compound & symmetry & functional & result \\
\hline
hexagonal Y3RuZn3Ge2 & P-62m & DFT (r2SCAN) & unit cell volume 174.8 Å³; number of formula units Z 1 \\
rhombohedral MoAu3 & R-3m & MACE-MPA-0 (machine-learned potential) & volume of the unit cell (hexagonal axes) 207.2 Å³; number of formula units Z 3 \\
trigonal Ti2S & P-3m1 & PET-MAD-S 1.6 (machine-learned potential) & cell volume V 48.30 Å³; number of atoms in the cell 3 \\
tetragonal TiHg2Cd & P4/mmm & DFT (r2SCAN) & unit cell volume (4 atoms) 80.44 Å³ \\
tetragonal MgCdO2 & P4/mmm & DFT (PBE) & unit cell volume 48.37 Å³; number of formula units Z 1; volume per atom 12.09 Å³ \\
tetragonal TaTiC2 & P4/mmm & DFT (PBEsol) & volume of the conventional unit cell (4 atoms) 41.85 Å³; volume per atom 10.46 Å³ \\
tetragonal BaScHO2 & P4/mmm & r2SCAN+rVV10 & volume of the conventional unit cell 69.20 Å³; number of formula units Z 1 \\
monoclinic Ni2In2GaSnO8 & Cm & DFT (r2SCAN) & volume of the conventional unit cell (28 atoms) 335.2 Å³; volume per atom 11.97 Å³ \\